DFT results

With r²SCAN, we obtain for Ni₈Si (space group I4/mmm, no. 139) an interband part of Im ε(ω) at a photon energy of 0.5 eV of 83, an interband part of Im ε(ω) at a photon energy of 0.75 eV of 55, an interband part of Im ε(ω) at a photon energy of 1 eV of 40, an interband part of Im ε(ω) at a photon energy of 1.25 eV of 37, an interband part of Im ε(ω) at a photon energy of 1.5 eV of 30 and an interband part of Im ε(ω) at a photon energy of 2 eV of 21. With r²SCAN, we obtain for Ni₄PdN (space group C2/c, no. 15) an interband part of Im ε(ω) at a photon energy of 3 eV of 12 and an interband part of Im ε(ω) at a photon energy of 5 eV of 5.9. With r²SCAN, we obtain for Ti₄W₂Ge₅ (space group Ibam, no. 72) an interband part of Im ε(ω) at a photon energy of 3 eV of 14 and an interband part of Im ε(ω) at a photon energy of 5 eV of 13. With r²SCAN, we obtain for SrPdSn₂ (space group Cmcm, no. 63) an interband part of Im ε(ω) at a photon energy of 0.5 eV of 43, an interband part of Im ε(ω) at a photon energy of 0.75 eV of 23, an interband part of Im ε(ω) at a photon energy of 1 eV of 19, an interband part of Im ε(ω) at a photon energy of 1.25 eV of 14, an interband part of Im ε(ω) at a photon energy of 1.5 eV of 12 and an interband part of Im ε(ω) at a photon energy of 2 eV of 14. Calculations on TaIrAl (space group I4mm, no. 107) with r²SCAN yield an interband part of Im ε(ω) at a photon energy of 0.5 eV of 24, an interband part of Im ε(ω) at a photon energy of 0.75 eV of 27, an interband part of Im ε(ω) at a photon energy of 1 eV of 19, an interband part of Im ε(ω) at a photon energy of 1.25 eV of 9.7, an interband part of Im ε(ω) at a photon energy of 1.5 eV of 17 and an interband part of Im ε(ω) at a photon energy of 2 eV of 21. Calculations on Sc₂CBi (space group P6₃/mmc, no. 194) with r²SCAN yield an interband part of Im ε(ω) at a photon energy of 3 eV of 10 and an interband part of Im ε(ω) at a photon energy of 5 eV of 10. Calculations on Nb2NiSn (space group P4/mmm) with r²SCAN yield an interband part of Im ε(ω) at a photon energy of 0.5 eV of 92, an interband part of Im ε(ω) at a photon energy of 0.75 eV of 43, an interband part of Im ε(ω) at a photon energy of 1 eV of 34, an interband part of Im ε(ω) at a photon energy of 1.25 eV of 29, an interband part of Im ε(ω) at a photon energy of 1.5 eV of 23 and an interband part of Im ε(ω) at a photon energy of 2 eV of 16. Calculations on Sn₂BiSb (space group R3̄m, no. 166) with r²SCAN+rVV10 yield an interband part of Im ε(ω) at a photon energy of 3 eV of 3.5 and an interband part of Im ε(ω) at a photon energy of 5 eV of 1.6. With r²SCAN, we obtain for Ba₄CdIn (space group P4/mmm, no. 123) an interband part of Im ε(ω) at a photon energy of 3 eV of 4.9 and an interband part of Im ε(ω) at a photon energy of 5 eV of 2.4. With r²SCAN, we obtain for LaY₃Al₂ (space group Pmc2₁, no. 26) an interband part of Im ε(ω) at a photon energy of 0.5 eV of 53, an interband part of Im ε(ω) at a photon energy of 0.75 eV of 51, an interband part of Im ε(ω) at a photon energy of 1 eV of 38, an interband part of Im ε(ω) at a photon energy of 1.25 eV of 33, an interband part of Im ε(ω) at a photon energy of 1.5 eV of 26 and an interband part of Im ε(ω) at a photon energy of 2 eV of 18. Calculations on LaIrSi₃ (space group I4mm, no. 107) with r²SCAN yield an interband part of Im ε(ω) at a photon energy of 3 eV of 17 and an interband part of Im ε(ω) at a photon energy of 5 eV of 11. Calculations on ScPt₅Al (space group P4/mmm, no. 123) with r²SCAN yield an interband part of Im ε(ω) at a photon energy of 0.5 eV of 22, an interband part of Im ε(ω) at a photon energy of 0.75 eV of 35, an interband part of Im ε(ω) at a photon energy of 1 eV of 28, an interband part of Im ε(ω) at a photon energy of 1.25 eV of 19, an interband part of Im ε(ω) at a photon energy of 1.5 eV of 27 and an interband part of Im ε(ω) at a photon energy of 2 eV of 25. With r²SCAN+rVV10, we obtain for Ca3In5Br12 (space group P-62m) an interband part of Im ε(ω) at a photon energy of 0.5 eV of 8.3, an interband part of Im ε(ω) at a photon energy of 0.75 eV of 1.6, an interband part of Im ε(ω) at a photon energy of 1 eV of 0.56, an interband part of Im ε(ω) at a photon energy of 1.25 eV of 0.17, an interband part of Im ε(ω) at a photon energy of 1.5 eV of 0.09 and an interband part of Im ε(ω) at a photon energy of 2 eV of 0.26. With r²SCAN, we obtain for ScNb₂Ga₂ (space group P4/mbm, no. 127) an interband part of Im ε(ω) at a photon energy of 3 eV of 15 and an interband part of Im ε(ω) at a photon energy of 5 eV of 10. Calculations on Sr2Cu15Zn2 (space group R-3m) with r²SCAN yield an interband part of Im ε(ω) at a photon energy of 3 eV of 8.3 and an interband part of Im ε(ω) at a photon energy of 5 eV of 4.3. Calculations on Zr₄Mn₇Ge₆ (space group Im3̄m, no. 229) with r²SCAN yield an interband part of Im ε(ω) at a photon energy of 0.5 eV of 68, an interband part of Im ε(ω) at a photon energy of 0.75 eV of 46, an interband part of Im ε(ω) at a photon energy of 1 eV of 36, an interband part of Im ε(ω) at a photon energy of 1.25 eV of 29, an interband part of Im ε(ω) at a photon energy of 1.5 eV of 27 and an interband part of Im ε(ω) at a photon energy of 2 eV of 18. With r²SCAN, we obtain for CeFe₂Ge₂ (space group I4/mmm, no. 139) an interband part of Im ε(ω) at a photon energy of 3 eV of 10 and an interband part of Im ε(ω) at a photon energy of 5 eV of 10. Calculations on NbPt₁₂In₃ (space group P4/mmm, no. 123) with r²SCAN yield an interband part of Im ε(ω) at a photon energy of 0.5 eV of 34, an interband part of Im ε(ω) at a photon energy of 0.75 eV of 37, an interband part of Im ε(ω) at a photon energy of 1 eV of 36, an interband part of Im ε(ω) at a photon energy of 1.25 eV of 42, an interband part of Im ε(ω) at a photon energy of 1.5 eV of 43 and an interband part of Im ε(ω) at a photon energy of 2 eV of 42. Calculations on Zr₅Ga (space group Cmmm, no. 65) with r²SCAN yield an interband part of Im ε(ω) at a photon energy of 3 eV of 17 and an interband part of Im ε(ω) at a photon energy of 5 eV of 8.1. With r²SCAN, we obtain for Mg₂Ir₂Si (space group Immm, no. 71) an interband part of Im ε(ω) at a photon energy of 0.5 eV of 41, an interband part of Im ε(ω) at a photon energy of 0.75 eV of 25, an interband part of Im ε(ω) at a photon energy of 1 eV of 13, an interband part of Im ε(ω) at a photon energy of 1.25 eV of 8.6, an interband part of Im ε(ω) at a photon energy of 1.5 eV of 12 and an interband part of Im ε(ω) at a photon energy of 2 eV of 9.3. With r²SCAN, we obtain for CaRh₂Ga₂B (space group P4/mmm, no. 123) an interband part of Im ε(ω) at a photon energy of 3 eV of 11 and an interband part of Im ε(ω) at a photon energy of 5 eV of 7.0. With r²SCAN, we obtain for YCuAuSi₂ (space group I4̄m2, no. 119) an interband part of Im ε(ω) at a photon energy of 0.5 eV of 1.2, an interband part of Im ε(ω) at a photon energy of 0.75 eV of 42, an interband part of Im ε(ω) at a photon energy of 1 eV of 27, an interband part of Im ε(ω) at a photon energy of 1.25 eV of 23, an interband part of Im ε(ω) at a photon energy of 1.5 eV of 24 and an interband part of Im ε(ω) at a photon energy of 2 eV of 16. With r²SCAN, we obtain for YMoSi (space group Pnma, no. 62) an interband part of Im ε(ω) at a photon energy of 0.5 eV of 29, an interband part of Im ε(ω) at a photon energy of 0.75 eV of 28, an interband part of Im ε(ω) at a photon energy of 1 eV of 28, an interband part of Im ε(ω) at a photon energy of 1.25 eV of 23, an interband part of Im ε(ω) at a photon energy of 1.5 eV of 24 and an interband part of Im ε(ω) at a photon energy of 2 eV of 22. With r²SCAN, we obtain for Y6In2CO (space group Fm-3m) an interband part of Im ε(ω) at a photon energy of 3 eV of 12 and an interband part of Im ε(ω) at a photon energy of 5 eV of 6.4.